{"compound": "Ga3RuZr2", "space_group": "#194", "method": "r²SCAN", "cell volume [Å³]": 200.3, "number of formula units Z": 2}
{"compound": "Ba3Ca2Mo2O12Sr", "space_group": "#115", "method": "HSE", "cell volume [Å³]": 289.8, "number of formula units Z": 1}
{"compound": "Ga3Ge2PtSc2Y", "space_group": "#38", "method": "r²SCAN", "cell volume [Å³]": 329.0, "number of atoms in the cell": 18}
{"compound": "AlCo4W", "space_group": "#216", "method": "MACE-MPA-0 (machine-learned potential)", "cell volume [Å³]": 279.5, "number of formula units Z": 4, "volume per atom [Å³]": 11.64}
{"compound": "ilmenite-type zinc metatitanate", "space_group": "#148", "method": "GGA-PBE", "cell volume (hexagonal axes) [Å³]": 319.4, "number of formula units Z": 6, "volume per atom [Å³]": 10.65}
{"compound": "Ag3Cs4CuF12", "space_group": "#229", "method": "r2SCAN+U", "cell volume [Å³]": 675.6, "number of atoms in the cell": 40}
{"compound": "Al2Li3", "space_group": "#166", "method": "r2SCAN0", "cell volume (hexagonal axes) [Å³]": 241.5, "number of atoms in the cell": 15}
{"compound": "I6Pu2Tl", "space_group": "#162", "method": "r2SCAN+rVV10", "cell volume [Å³]": 409.4, "number of atoms in the cell": 9}
{"compound": "C3HfSi2", "space_group": "#186", "method": "GGA-PBEsol", "cell volume (12 atoms) [Å³]": 144.4}
{"compound": "antiperovskite OSnSr3", "method": "optB88-vdW", "cell volume [Å³]": 136.0, "number of atoms in the cell": 5, "volume per atom [Å³]": 27.20}
{"compound": "InMn4NiSe8", "space_group": "#216", "method": "GGA-PBEsol", "cell volume [Å³]": 1139, "number of atoms in the cell": 56}
{"compound": "LiO", "space_group": "Immm", "method": "MACE-MPA-0 (machine-learned potential)", "cell volume [Å³]": 73.45, "number of atoms in the cell": 8, "volume per atom [Å³]": 9.182}
{"compound": "RuSi", "space_group": "Fm-3m", "method": "GGA-PBE", "cell volume (8 atoms) [Å³]": 116.5}
{"compound": "TaNb2Ru9", "space_group": "P-3m1", "method": "GGA-PBEsol", "cell volume [Å³]": 171.4, "number of atoms in the cell": 12}
{"compound": "Al3Ru4W", "space_group": "#47", "method": "SCAN", "cell volume [Å³]": 107.6, "number of atoms in the cell": 8}
{"compound": "HfZrO4", "space_group": "P21/c", "method": "CHGNet 0.3.0 (machine-learned potential)", "cell volume (12 atoms) [Å³]": 156.3}
{"compound": "Ge4Pd5Pt3Si4", "space_group": "#6", "method": "GGA-PBEsol", "cell volume [Å³]": 245.4, "number of formula units Z": 1}
{"compound": "AgSn4", "space_group": "Ccce", "method": "OFR2", "cell volume [Å³]": 500.5, "number of atoms in the cell": 20}
{"compound": "silicon (Si)", "method": "Tersoff (force field)", "cell volume [Å³]": 160.3, "number of atoms in the cell": 8}
{"compound": "CaIrMnSi2", "space_group": "#119", "method": "HSE", "cell volume [Å³]": 168.1, "number of atoms in the cell": 10, "volume per atom [Å³]": 16.81}
{"compound": "type-I clathrate Ge15P8Te4", "method": "GGA-PBEsol", "cell volume (Z = 2) [Å³]": 1100, "volume per atom [Å³]": 20.37}
{"compound": "N2SnSr", "space_group": "#166", "method": "r2SCAN+rVV10", "cell volume (hexagonal axes, Z = 3) [Å³]": 172.1}
{"compound": "MoTe2O7", "space_group": "P21/c", "method": "r2SCAN+rVV10", "cell volume [Å³]": 573.6, "number of formula units Z": 4}
{"compound": "CoIr2Mn", "space_group": "#123", "method": "r²SCAN", "cell volume (Z = 3) [Å³]": 158.8}
{"compound": "HfSSe", "space_group": "#156", "method": "r2SCAN+rVV10", "cell volume (3 atoms) [Å³]": 71.18}
{"compound": "Pd6Ga", "space_group": "R-3", "method": "MACE-MPA-0 (machine-learned potential)", "cell volume (hexagonal axes) [Å³]": 325.7, "number of atoms in the cell": 21}
{"compound": "LiNbO3-type magnesium metasilicate", "method": "r²SCAN", "cell volume (hexagonal axes, Z = 6) [Å³]": 250.9}
{"compound": "AgAlTa", "space_group": "#74", "method": "EAM (force field)", "cell volume [Å³]": 208.5, "number of atoms in the cell": 12}
{"compound": "B2Co3Zn2", "space_group": "#65", "method": "HSE", "remark": "doubtful: the cell isn't fully relaxed", "cell volume [Å³]": 144.2, "number of formula units Z": 2, "volume per atom [Å³]": 10.30}
{"compound": "Fe3Zn", "space_group": "#139", "method": "vdW-DF-cx", "cell volume (8 atoms) [Å³]": 92.51}
{"compound": "ZrTa2", "space_group": "Fd-3m", "method": "rMS-RPBEl", "cell volume [Å³]": 479.3, "number of atoms in the cell": 24}
{"compound": "niobium-tin (Nb3Sn)", "space_group": "#221", "method": "PET-MAD-S 1.6 (machine-learned potential)", "cell volume [Å³]": 75.07, "number of formula units Z": 1}